Calculated properties

interface between a-BeO and GaN
functional: r2SCAN
remark: a learned potential made the glass
gate insulator density ρ_ins: 2.383 g/cm³
high-frequency dielectric constant of the insulator: 2.650

interface between a-Al0.5Si0.5O1.27N0.32 and 4H-SiC
functional: r2SCAN
remark: a learned potential made the glass
gate insulator density ρ_ins: 2.522 g/cm³
high-frequency dielectric constant of the insulator: 2.599

amorphous Mg0.6Hf0.4O1.4 on InGaAs2
functional: r2SCAN
remark: a learned potential made the glass; this method failed its lab check
gate insulator density ρ_ins: 6.130 g/cm³
high-frequency dielectric constant of the insulator: 3.437